Computed values

With r²SCAN, we obtain for CaPt2B (P6222) a unit-cell volume (Z = 3) of 195.1 Å³.

Calculations on tetragonal MnCo2Al (P4_2/mmc, tetragonal) with r²SCAN yield a conventional cell volume of 182.8 Å³ and a number of formula units Z of 4.

Calculations on MgGeAs2 (P3m1) with r²SCAN yield a unit cell volume (4 atoms) of 100.8 Å³ and a volume per atom of 25.20 Å³.

Calculations on Pd5Al3 (Cmmm) with GGA-PBEsol yield a volume of the conventional unit cell (16 atoms) of 226.2 Å³.

Calculations on tetragonal LaMg4Ag2 (P4_2/mnm, tetragonal) with r2SCAN+rVV10 yield a unit cell volume of 318.1 Å³, a number of atoms in the cell of 14 and a volume per atom of 22.72 Å³.

Calculations on Cd3S2Se (P3m1) with PBE+D3(BJ) yield a volume of the unit cell of 156.4 Å³, a number of formula units Z of 1 and a volume per atom of 26.07 Å³.

Calculations on tetragonal Ni2CuGa (P4/mmm, tetragonal) with optB88-vdW yield a conventional cell volume (4 atoms) of 46.90 Å³ and a volume per atom of 11.73 Å³.

Calculations on monoclinic As2SSe2 (C2/m, monoclinic) with rev-vdW-DF2 yield a unit cell volume of 460.4 Å³ and a number of formula units Z of 4.